Simulation summary

Formula  Space group  Theory  Average Bader charge of La [e]  Average Bader charge of Ni [e]  Average Bader charge of Cu [e]  Average Bader charge of Al [e]
rhombohedral LaNiCuAl  R3m  r2SCAN  1.38  -1.49  -1.09  1.21